At the LDA level, NiAuSn (I4/mmm) shows a unit cell volume of 199.7 Å³ and a number of formula units Z of 4.
According to HSE06, AgSbTe2 (Cmmm, #65) has a unit cell volume of 222.5 Å³ and a number of formula units Z of 2.
According to PBE, fluorite-type NbH2 (Fm-3m, #225) has a unit cell volume of 94.96 Å³ and a number of formula units Z of 4.
At the PBEsol level, L12 PtAu3 shows a unit cell volume of 65.80 Å³ and a number of atoms in the cell of 4.
At the HSE06 level, Pb3CGe2 (I-4m2, #119) shows a unit cell volume of 322.9 Å³, a number of atoms in the cell of 12 and a volume per atom of 26.90 Å³.
According to LAK, BaMn2Sb2 (I4/mmm, #139) has a unit cell volume (Z = 2) of 299.3 Å³.
At the LDA level, NpCo2 (R-3m, #166) shows a unit cell volume (hexagonal axes, Z = 6) of 226.2 Å³.
According to r2SCAN+D3(BJ), C10H8Cl2AgI2N2 (P-1, #2) has a unit cell volume (Z = 1) of 342.1 Å³.